formula; symmetry; theory; cell efficiency under the laser at 405 nm [%]; fill factor under the laser at 405 nm [%]; short-circuit current per watt under the laser at 405 nm [mA/W]; open-circuit voltage under the laser at 405 nm [V]
rhombohedral Zn2TeSe; No. 160; a photovoltaic cell's simulation (drift-diffusion, with HSE06's gap and AMSET on r2SCAN's bands); 24.0; 82; 324; 0.91